When Rh2CuAl in P4/mmm is calculated with HSE06, the unit-cell volume (4 atoms) is 51.61 Å³ and the volume per atom is 12.90 Å³.
When Cd6S5Se in C222, no. 21 is calculated with PET-OMat-S+D3(BJ) (machine-learned potential), the unit-cell volume (Z = 2) is 618.0 Å³.
We ran r2SCAN on AlGe5 in C2/m and found that its unit-cell volume is 3159 Å³ and its number of atoms in the cell is 144.
We ran MACE-MPA-0 (machine-learned potential) on V3CoNi2Si3 in P3m1, no. 156 and found that its unit-cell volume is 124.1 Å³ and its number of formula units Z is 1.